Computed values

Q: What does r²SCAN give for CaPd7Ge2 in I4/mmm?
A: The distance to the convex hull is 49 meV/atom, the E$_{coh}$ per atom is 4.38 eV per atom, the total density of states (TDOS) at E$_{F}$ is 0.35 per eV per atom, the Sommerfeld constant without mass enhancement is 8.2 mJ/(mol K²) and the crystallographic density D$_{x}$ is 9.26 g/cm3.